Crystal	Space group	Case	Functional	Static dielectric constant
Cs<sub>4</sub>ZnP<sub>2</sub>	#166	+1.6% (0001) biaxial strain	DFT (r2SCAN)	9
BaCa(BO3)F	Cm	-	DFT (r2SCAN)	13